r²SCAN predicts that BaAg₂O₂ (space group I4₁/amd) has a unit cell volume (20 atoms) of 370.6 Å³. GGA-PBEsol predicts that K2Na5O2Br3 (space group I4/mmm) has a volume of the unit cell of 538.6 Å³ and a number of formula units Z of 2. WC gives LiIrSe₂ (space group R3̄m) a cell volume V (hexagonal axes) of 219.8 Å³, a number of formula units Z of 3 and a volume per atom of 18.32 Å³. r2SCAN+rVV10 predicts that Ti₂TaS₅ (space group P3̄m1) has a conventional cell volume of 1158 Å³, a number of atoms in the cell of 64 and a volume per atom of 18.10 Å³. HSE predicts that NbRuZn (space group P63/mmc) has a volume of the conventional unit cell of 89.15 Å³ and a number of formula units Z of 2. DFT-LDA gives silicon (space group I4/mmm) a unit cell volume (2 atoms) of 28.26 Å³. r²SCAN predicts that HfZr₃C₂ (space group P3̄m1) has a cell volume of 205.8 Å³ and a number of formula units Z of 2. GGA-PBEsol gives TaCo₂Sb₂ (space group P3̄m1) a conventional cell volume (5 atoms) of 98.94 Å³ and a volume per atom of 19.79 Å³. GGA-PBE predicts that iron (space group Fm3̄m) (remark: doubtful) has a cell volume V (4 atoms) of 41.37 Å³. PET-MAD-S 1.6+D3(BJ) (machine-learned potential) predicts that Ga₄TeSe₃ (space group P3m1) has a cell volume V of 206.6 Å³ and a number of atoms in the cell of 8. PBE+D3 predicts that antifluorite disodium oxide has a cell volume V (Z = 4) of 167.2 Å³. r2SCAN+U gives NiSe₃O₉ (space group Cc) a volume of the unit cell of 745.7 Å³ and a number of formula units Z of 4. GGA-PBE gives Co₂Ni₂SiGe (space group Pm) a unit cell volume of 136.0 Å³ and a number of formula units Z of 2. PET-OMAD-S (machine-learned potential) predicts that K4Na3LiS2Se2 (space group Fmm2) has a volume of the conventional unit cell of 1242 Å³, a number of formula units Z of 4 and a volume per atom of 25.87 Å³. HSE predicts that Pb₃SnS₄ (space group R3̄m) has a unit-cell volume (hexagonal axes, 24 atoms) of 625.9 Å³ and a volume per atom of 26.08 Å³. GGA-PBE predicts that Sr₂ZrRuO₆ (space group P4/mmm) has a unit-cell volume of 133.7 Å³ and a number of atoms in the cell of 10.